Formula; Symmetry; Case; Functional; Remark; Result
SrCo₃P₄O₁₄; P2₁/c; at T = 600 K; r2SCAN+U; -; "frequency below which heat is carried in 100 nm grains (50%) 64 cm-1; frequency below which heat is carried in 100 nm grains (90%) 228 cm-1"
Ba2SrHf2O7; I4/mmm; -; r2SCAN; -; "electron Frohlich coupling 3.71; electron polaron binding 208 meV; electron polaron mass 2.2 m_e; mean longitudinal polar phonon 53 meV"
AsTe₃; R-3m; -; r2SCAN+rVV10; -; "field gradient Vzz (As) -0.88 ×10²¹ V/m²; field gradient's asymmetry (As) 0.01; quadrupole coupling size (As) 6.62 MHz; highest NQR line (As) 3.31 MHz"
K3CuMg2Cl9; C2/m; -; HSE06; -; theoretical least direct gap 2.38 eV
Y₂Ba₃P₄; P2₁/m; -; r2SCAN; -; "density 4.36 g/cm³; energy above competing phases 105 meV/atom; cohesive energy 4.52 eV/atom"
ZrPd2; I4/mmm; -; r2SCAN; -; "wavelength (dip in reflectance) 720 nm; reflectance (dip in reflectance) 37 %"
Ta4V6GeSi; P-3m1; +2% biaxial strain in the (0001) plane, other dimensions held; r2SCAN; -; "mean distance to the nearest neighbour 2.631 Å; shortest distance from V to its first shell of neighbours 2.437 Å; longest distance from V to its first shell of neighbours 2.608 Å"
Pd2Pt5Bi; I4/mmm; (101) surface; r2SCAN+rVV10; -; surface energy 1.6 J/m2
Y₃Ge₅/ZnTe(110) interface; -; -; r2SCAN with HSE06 band edges; "this method failed a lab check: a barrier's change between two contacts on one III–V crystal; this method failed a lab check: a barrier's change between two nitrides or other such compounds on Si or Ge"; "electron barrier 0.75 eV; hole barrier 1.21 eV"
Cu₃Zr₂Sc₃; Immm; -; r2SCAN; -; bulk modulus 93 GPa
TaB₂(10-11) on a ScNiBi(110) substrate; -; -; r2SCAN+rVV10 with HSE06 band edges; this method failed a lab check: a barrier's change between two metals on one substrate; "electron barrier 0.18 eV; hole barrier 0.02 eV"
BiPd₂Ba₅; I4/mcm; -; r2SCAN; -; net spin moment (with spin-orbit coupling) 0.49 μB per formula unit
Pd₈Ge₂As; C2/m; -; r2SCAN; metallic, and in good metals electrons carry most of the heat; "bulk over shear modulus 4.91; longitudinal sound speed 4.38 km/s; transverse sound speed 1.76 km/s; mean sound speed 1.99 km/s; Debye temperature 239 K; minimum lattice thermal conductivity 0.72 W/(m K)"
Zr₂HfSe₃S₃; P1; -; TASK; -; theoretical band gap 1.4 eV
AlZn₆AuBa₂; C2/m; -; r2SCAN; -; "plasma frequency 3.08 eV; rms Fermi velocity 4.46 ×10⁵ m/s; resistivity times mean free path 24.7 ×10⁻¹⁶ Ω m²; lowest plasma frequency 2.50 eV; highest plasma frequency 3.42 eV; resistivity times mean free path along best axis 21.0 ×10⁻¹⁶ Ω m²"
Sn₂S₃Se; P-1; (100) biaxial strain, ε = +1.6%; rVV10; -; theoretical band gap 0.3 eV